| Compound | Space group | Functional | Remark | Result |
|---|---|---|---|---|
| Cu5Sn4 | C2 | r²SCAN | - | volume of the conventional unit cell (Z = 4) 632.2 Å³ |
| CoPdZn2 | I4/mmm | r²SCAN | - | volume of the conventional unit cell (Z = 2) 106.0 Å³ |
| Mg3Se4Sn | P4/mmm | vdW-DF | - | volume of the conventional unit cell 195.7 Å³; number of atoms in the cell 8 |
| Pr2(C2O4)3·6H2O | P21/c | r²SCAN+rVV10 | - | volume of the conventional unit cell (Z = 2) 788.9 Å³; volume per atom 10.38 Å³ |
| AlF5Mg | C2/c | r²SCAN+rVV10 | - | volume of the conventional unit cell (28 atoms) 307.4 Å³ |
| Br2Eu3GeS4 | R3 | r²SCAN+rVV10 | - | volume of the conventional unit cell (hexagonal axes, Z = 3) 849.0 Å³ |
| In4GeSb2S | I-42m | PET-MAD-S 1.6 (machine-learned potential) | - | volume of the conventional unit cell 499.5 Å³; number of formula units Z 2 |
| SrMgAgSn2 | I-4m2 | HSE06 | - | volume of the conventional unit cell (10 atoms) 266.7 Å³; volume per atom 26.67 Å³ |
| NNbTa | P3m1 | PBEsol | - | volume of the conventional unit cell (Z = 1) 39.95 Å³; volume per atom 13.32 Å³ |
| HgTe2Zn | P3m1 | MACE-MPA-0+D3(BJ) (machine-learned potential) | - | volume of the conventional unit cell 381.7 Å³; number of formula units Z 3; volume per atom 31.81 Å³ |
| BaLu2O5Pd | Pnma | r²SCAN | - | volume of the conventional unit cell 497.9 Å³; number of formula units Z 4 |
| BaPSe3 | P21/c | PBE | - | volume of the conventional unit cell (20 atoms) 602.3 Å³ |
| ScInO3 | Cc | MACE-MPA-0 (machine-learned potential) | - | volume of the conventional unit cell 489.2 Å³; number of atoms in the cell 40 |
| InMo4O6 | P4/mbm | r²SCAN | - | volume of the conventional unit cell 268.6 Å³; number of formula units Z 2 |
| Bi2Mn6Ni | P-62m | MACE-MPA-0 (machine-learned potential) | doubtful: it relaxed to a cell whose proportions differ from the given one's by over 8% | volume of the conventional unit cell 153.3 Å³; number of formula units Z 1; volume per atom 17.03 Å³ |
| Sc3Hf2N4 | C2/m | PBEsol | - | volume of the conventional unit cell (Z = 2) 226.0 Å³; volume per atom 12.56 Å³ |
| Al9Nb2Ti | Fmmm | r²SCAN+SOC | - | volume of the conventional unit cell (Z = 4) 755.3 Å³ |
| L12 Ag3In | - | r²SCAN | - | volume of the conventional unit cell (4 atoms) 73.36 Å³ |
| Mn5Mo2 | I4/mmm | r²SCAN | doubtful | volume of the conventional unit cell 203.9 Å³; number of atoms in the cell 14; volume per atom 14.57 Å³ |
| Mn | Fm-3m | PET-OMat-S (machine-learned potential) | - | volume of the conventional unit cell (4 atoms) 44.71 Å³ |
| InNaSe2 | I-42d | PET-MAD-S 1.6+D3(BJ) (machine-learned potential) | - | volume of the conventional unit cell 471.4 Å³; number of formula units Z 4 |
| Mn6SmSn6 | P6/mmm | r²SCAN | - | volume of the conventional unit cell (13 atoms) 259.3 Å³ |
| zinc carbide | P-6m2 | LDA | - | volume of the conventional unit cell 96.21 Å³; number of formula units Z 3; volume per atom 10.69 Å³ |
| LaSn2SrZn2 | P-3m1 | PBEsol | - | volume of the conventional unit cell (Z = 1) 158.1 Å³ |
| C4HfZr3 | Pm-3m | PBEsol | - | volume of the conventional unit cell 100.8 Å³; number of formula units Z 1 |
| O10Sr4Zr3 | Fmm2 | r²SCAN | - | volume of the conventional unit cell 1005 Å³; number of atoms in the cell 68 |
| Ga2Pt2Y | I4/mmm | PBE | - | volume of the conventional unit cell 184.9 Å³; number of atoms in the cell 10; volume per atom 18.49 Å³ |
| N2Ti2VW | P4mm | r²SCAN | - | volume of the conventional unit cell (6 atoms) 72.60 Å³ |
| TaMn3Ge2C2 | P3m1 | BEEF-vdW | - | volume of the conventional unit cell 96.65 Å³; number of formula units Z 1 |
| PbS4Sc2 | Fd-3m | r²SCAN+rVV10 | - | volume of the conventional unit cell 1373 Å³; number of formula units Z 8; volume per atom 24.52 Å³ |
| As2Ge2STe4 | R3m | rev-vdW-DF2 | - | volume of the conventional unit cell (hexagonal axes) 721.4 Å³; number of formula units Z 3; volume per atom 26.72 Å³ |
| InGa2Al3As6 | Cm | r²SCAN | - | volume of the conventional unit cell (24 atoms) 569.1 Å³ |